Within hybrid DFT (HSE06), the O_i defect in CaZnO2 [Pna2_1, #33] (remark: further charges may be stable) is found to have a transition level (−2/0) above Ev of 2.33 eV and a transition level (−2/0) below Ec of 1.51 eV.
The v_N defect in β-gallium mononitride was studied in DD-RSH-CAM, where its triple donor level (+2/+3) above Ev equals 0.59 eV, its triple donor level (+2/+3) below Ec equals 2.83 eV, its double donor level (+1/+2) above Ev equals 0.75 eV, its double donor level (+1/+2) below Ec equals 2.67 eV, its donor level (0/+1) above Ev equals 3.40 eV and its donor level (0/+1) below Ec equals 0.03 eV.
Within DD-RSH-CAM, the Sb_Ge defect in dibarium germanate (Ba2GeO4) [P2_1/c, #14] is found to have a transition level (−1/+1) above Ev of 4.92 eV, a transition level (−1/+1) below Ec of 2.64 eV, a double acceptor level (−2/−1) above Ev of 6.51 eV, a double acceptor level (−2/−1) below Ec of 1.05 eV, a triple acceptor level (−3/−2) above Ev of 6.58 eV and a triple acceptor level (−3/−2) below Ec of 0.98 eV.
Within DD-RSH-CAM, the v_Se defect in MgPSeS2 [C2/m, #12] is found to have a double donor level (+1/+2) above Ev of 0.49 eV, a double donor level (+1/+2) below Ec of 3.59 eV, a donor level (0/+1) above Ev of 0.68 eV and a donor level (0/+1) below Ec of 3.41 eV.